DFT results

When NiBr2 (R-3m) (at 300 K) is calculated with r2SCAN+U+rVV10, the frequency below which heat is carried (50%) is 69 cm-1 and the frequency below which heat is carried (90%) is 116 cm-1.
We ran GGA-PBEsol on Hg3MgS4 (No. 215) and found that its lowest optical phonon at the zone centre (negative if imaginary) is 22.35 cm⁻¹.
When La(CN2)F (P21/m) is calculated with r²SCAN, the gap slope with pressure is 4.0 meV/GPa, the calculated gap slope with log volume is -0.34 eV, the calculated least direct gap slope with log volume is -1.00 eV and the hydrostatic bulk modulus is 85.3 GPa.
When VFeLaCaO6 (No. 1) is calculated with r2SCAN+U, the distance to the next valence band of its spin is 0.01 eV.